{"compound": "RhSi3P3", "space_group": "P21", "method": "HSE06 + spin-orbit coupling", "Seebeck coefficient S of the undoped material in its most conductive direction at 900 K [μV/K]": -27, "undoped Seebeck coefficient along the second-best conducting direction at 900 K [μV/K]": -19, "intrinsic thermopower along the third most conductive direction at 900 K [μV/K]": -366}
{"compound": "CaCuGeO4·H2O", "space_group": "P2_1/c, no. 14", "method": "r2SCAN meta-GGA", "rms vibrational amplitude of calcium along a single axis at T = 298 K [angstrom]": 0.082, "rms vibrational amplitude of copper along a single axis at T = 298 K [angstrom]": 0.080, "rms vibrational amplitude of germanium along a single axis at T = 298 K [angstrom]": 0.071, "rms vibrational amplitude of oxygen along a single axis at T = 298 K [angstrom]": 0.094, "rms vibrational amplitude of hydrogen along a single axis at T = 298 K [angstrom]": 0.147}
{"compound": "Hg4SSeTe2", "space_group": "Ama2, no. 40", "method": "Stillinger-Weber (force field)", "bulk modulus B_0 [GPa]": 49}
{"compound": "NiAl3O4(OH)4", "space_group": "P-1, no. 2", "system": "double counting: following, kelvin: 600", "method": "PBEsol+DMFT at 600 K", "magnetic-ion share of the DMFT DOS at the gap edge where that share is smaller (0 if gapless or if a wide band sets the gap) [%]": 44}
{"compound": "Ir2Ag3", "space_group": "R-3m, no. 166", "method": "HSE06 hybrid DFT", "minimum optical phonon frequency ω_min at the Γ point (imaginary modes negative) [1/cm]": 35.51}
{"compound": "LaHfRh", "space_group": "P4/nmm, no. 129", "method": "r2SCAN meta-GGA", "closest Hf–Rh contact distance [angstrom]": 2.67, "closest La–Rh contact distance [angstrom]": 2.83}
{"compound": "CrCuAl", "space_group": "P4/nmm, no. 129", "method": "r2SCAN meta-GGA", "elastic stiffness constant C11 [GPa]": 175, "elastic stiffness constant C12 [GPa]": 77.3, "elastic stiffness constant C13 [GPa]": 72.3, "elastic stiffness constant C33 [GPa]": 186, "elastic stiffness constant C44 [GPa]": 111, "elastic stiffness constant C66 [GPa]": 128}
{"compound": "Rb8Ru3O8", "space_group": "C2/m, no. 12", "method": "r2SCAN+rVV10", "magnetisation μ_0M [T]": 0.052, "DOS spin polarization at E_F [%]": -100}
{"compound": "MoFe3Pt4", "space_group": "Pmma, no. 51", "method": "r2SCAN meta-GGA", "mean net atomic charge of Mo from Bader analysis [e]": 1.02, "mean net atomic charge of Fe from Bader analysis [e]": 0.74, "mean net atomic charge of Pt from Bader analysis [e]": -0.81}
{"compound": "MoZr electrode on a-HfO2", "method": "r2SCAN meta-GGA", "remark": "a learned potential made the glass; this method failed a lab check: effective work function on HfO₂", "eWF [eV]": 3.56}
{"compound": "BaLuAgSe2S", "space_group": "Cmcm, no. 63", "method": "r2SCAN+rVV10", "hole effective mass along the a axis [m0]": 0.34, "hole effective mass along b [m0]": 1.0, "effective hole mass along the crystallographic c axis [m0]": 1.2}
{"compound": "CaWMnP2", "space_group": "I-4m2, no. 119", "system": "-2% uniaxial deformation along [100]", "method": "DFT (PBEsol)", "net spin moment [μ_B/atom]": 0.45}
{"compound": "Al2SeF4", "space_group": "P2/m, no. 10", "method": "r2SCAN+rVV10", "cell volume per atom [Å3/atom]": 14.9}
{"compound": "LaRuGe3", "space_group": "I4mm", "method": "r2SCAN meta-GGA", "imaginary part of the interband dielectric function at 0.5 eV": 15, "imaginary part of the interband dielectric function at 0.75 eV": 21, "imaginary part of the interband dielectric function at 1 eV": 37, "imaginary part of the interband dielectric function at 1.25 eV": 23, "imaginary part of the interband dielectric function at 1.5 eV": 30, "imaginary part of the interband dielectric function at 2 eV": 23}
{"compound": "ZrHg2In", "space_group": "P4/mmm, no. 123", "method": "r2SCAN meta-GGA", "imaginary part of the interband dielectric function at 0.5 eV": 17, "imaginary part of the interband dielectric function at 0.75 eV": 21, "imaginary part of the interband dielectric function at 1 eV": 21, "imaginary part of the interband dielectric function at 1.25 eV": 21, "imaginary part of the interband dielectric function at 1.5 eV": 27, "imaginary part of the interband dielectric function at 2 eV": 37}
{"compound": "SeOF2", "space_group": "P21/m", "system": "at 2 GPa", "method": "sX-LDA", "theoretical band gap [eV]": 5.26}